Crystal	Space group	Functional	Remark	Mixing energy relative to CsPbI3 and RbPbI3 in the Pnma structure [meV atom⁻¹]
CsRb3Pb4I12	Pm	r2SCANh+SOC	doubtful: it includes the strain energy of another functional's geometry	0.022